Q: What does r2SCAN give for Ni$_9$EuSi$_2$ (I4$_1$/amd)?
A: The theoretical energy band gap is 0.00 eV.

Q: What does HSE06 give for Cs2SrU2O7 (I4/mmm)?
A: The theoretical energy band gap is 3.75 eV.

Q: What does HSE06 give for Mg$_7$Cu$_2$O$_9$ (P$\bar{1}$)?
A: The theoretical energy band gap is 3.60 eV.

Task: estimate the r2SCAN result for dimanganese nitride (Pnnm).
Answer: theoretical energy band gap 0.00 eV